NiAs-type titanium monotelluride was studied in PET-MAD-S 1.6 (machine-learned potential), where its volume of the conventional unit cell (Z = 2) equals 85.44 Å³ and its volume per atom equals 21.36 Å³.